DFT results

MnFe<sub>2</sub>Ni<sub>3</sub> in P4/mmm, tetragonal was studied in DFT (PBEsol), where its DOS within ~0.2 eV of E<sub>F</sub> equals 1.016 states/eV per atom, its spin polarisation near the Fermi level equals 23.58 % and its largest atomic spin magnetic moment equals 2.473 μB.
Within DFT (PBE), B2 MgAg in Pm-3m (+1.5% biaxial strain in the (111) plane, other dimensions held) is found to have a calculated band gap of 0.00 eV. Experimentally, unstrained MgAg (Pm-3m) has a band gap of 0 eV (metallic, no gap).
Within GFN1-xTB (tight binding), Pd in Fm-3m, cubic (-2% biaxial strain in the (001) plane) is found to have a strain energy per atom of -0.207 meV per atom and a mean in-plane stress (negative in compression) of -0.634 GPa.
Within r2SCAN meta-GGA, RbCo<sub>2</sub>Ni<sub>2</sub>As<sub>2</sub> in R-3m, rhombohedral is found to have a ΔE<sub>f</sub> of -0.23 eV/atom.
ordered CdS<sub>0.5</sub>Se<sub>0.5</sub> in P-4m2, tetragonal was studied in HSE06 hybrid DFT, where its calculated band gap equals 1.83 eV.
Within DFT (PBE), TiSiC<sub>2</sub> in P6<sub>3</sub>mc, hexagonal (remark: doubtful) is found to have a static k value of 23.9.
CdSeO<sub>4</sub> in Cmcm, orthorhombic was studied in HSE06 hybrid DFT, where its calculated smallest direct band-gap energy E<sub>g</sub>,dir equals 4.24 eV.
Within r²SCAN+U, LiY5Mo2O12 in Cm is found to have a net magnetic moment μ of 0.00 μB per atom.
Within r²SCAN, GaSb doped to 10^19.51 cm⁻³ with zinc, grown at 400 °C in 10^−1 bar of hydrogen with the anion chemical potential a fraction 0.8 of the way from the anion-poor to the anion-rich limit, and subsequently annealed at 400 °C is found to have a log10 hole carrier concentration (cm-3) of 19.51, an acceptor ionization energy E<sub>A</sub> of 0.0106 eV, a log₁₀ solid solubility (cm⁻³) of 20.63 and a solute supersaturation Δμ of -0.566 eV.
Within DFT-LDA, LuRu in Pm-3m, cubic is found to have a D<sub>calc</sub> of 13.37 g/cm^3 and a DOS at E<sub>F</sub> of 0.96 per eV per atom.
Within DFT (PBE), Be(HF<sub>2</sub>)F in P2<sub>1</sub>2<sub>1</sub>2<sub>1</sub>, orthorhombic is found to have a ΔE<sub>f</sub> of -2.57 eV/atom.
Within RPBE, zinc-blende CdSe in F-43m (+1% biaxial strain in the (001) plane) is found to have a reciprocal of the direction-averaged inverse hole effective mass of 0.158 m₀, a strain energy per atom of 0.633 meV per atom and a mean in-plane stress (negative in compression) of 0.398 GPa. When unstrained CdSe (P63mc) is measured, the hole mass is 0.6 m_e (density-of-states).
Within DFT (PBEsol), aurostibite (AuSb<sub>2</sub>) (at 4 GPa) is found to have a unit-cell edge length a of 6.579 Å, a D<sub>calc</sub> of 10.27 g/cm^3, an average nearest-neighbor distance ⟨d<sub>NN</sub>⟩ of 2.726 Å, a shortest bond length from Sb to its first coordination sphere of 2.726 Å, a longest Sb bond length in the first coordination shell of 2.866 Å and a volume change of -4.085 %. In experiments on AuSb2 (C2 (pyrite type), Pa-3) at ambient pressure, a = 6.64 Å. In experiments on AuSb2 (cubic, Pa-3) at ambient pressure, the density is 9.98 g/cm³.
Within r2SCAN meta-GGA, LiCl·H<sub>2</sub>O in Imma, orthorhombic is found to have a D<sub>calc</sub> of 1.79 g/cm^3, a formation energy with respect to competing phases of 7 meV per atom and a cohesive energy of 3.55 eV/atom. In the lab, LiCl(H2O) (tetragonal) shows a density of 1.73 g/cm³.
U4Os7Be6 in Im-3m was studied in r2SCAN meta-GGA, where its mean atomic volume equals 14.6 Å³ per atom.
Within DFT (PBE), ScAl<sub>3</sub>C<sub>3</sub> in P6<sub>3</sub>/mmc, hexagonal is found to have a net magnetic moment μ of 0.00 μB per atom.
gamma TiAl (at 4 GPa) was studied in r2SCAN meta-GGA, where its resistivity–mean free path product in the basal plane equals 8.306 10⁻¹⁶ Ω m² and its ρ<sub>0</sub> × λ (∥ c) equals 10.44 10⁻¹⁶ Ω m².
PbC2O4 in P-1 was studied in r²SCAN+rVV10, where its ΔE<sub>f</sub> equals -1.32 eV/atom. Experiment gives it a formation enthalpy of -851.4 kJ/mol, or -1.261 eV/atom (298 K).
Na<sub>2</sub>SO<sub>4</sub> in Cmcm, orthorhombic was studied in HSE06 hybrid DFT, where its calculated band gap equals 6.99 eV.
Within r2SCAN meta-GGA, Ni5Ga3 in Pbam (no spin) is found to have a compression modulus of 188 GPa.
Within Boltzmann equation in PET-MAD, on a structure that the potential relaxed and DFT didn't, Ra<sub>3</sub>PbSe in Pnma, orthorhombic (temperature: 300) is found to have a mean LTC at 300 K (phonon Boltzmann equation, machine-learned force field) of 0.41 W/m-K, a largest principal value of the lattice thermal conductivity tensor at 300 K (machine learning interatomic potential, phonon BTE) of 0.53 W/m-K, a κ<sub>L</sub> along the lowest-κ direction at 300 K (MLIP, BTE) of 0.30 W/m-K, a MLIP-based Boltzmann-transport lattice thermal conductivity anisotropy (highest/lowest direction) at 300 K of 1.75, an orientation-averaged phonon thermal conductivity at 300 K excluding phonon-isotope scattering (BTE with MLIP force constants) of 0.41 W/m-K and a mean ratio of phonon linewidth to phonon frequency at 300 K from the Boltzmann equation with MLIP force constants of 3.8 %.
Within DFT (PBE), fcc Ir in Fm-3m, cubic is found to have a D<sub>calc</sub> of 22.02 g/cm^3, a formation energy with respect to competing phases of 0 meV per atom, a cohesive energy of 7.34 eV/atom and a DOS at E<sub>F</sub> of 0.95 per eV per atom. When it is measured, the density is 22.5 g/cm³ (given as specific gravity) and the cohesive energy is 6.94 eV per atom (0 K).
Within r2SCAN meta-GGA, ordered Hf<sub>0.5</sub>Zr<sub>0.5</sub>Tc<sub>2</sub> in F-43m, cubic is found to have a ΔE<sub>f</sub> of -0.34 eV/atom.
MgPb<sub>3</sub>S<sub>4</sub> in Pm-3m, cubic was studied in r2SCAN meta-GGA, where its mean atomic volume equals 24.9 Å³ per atom.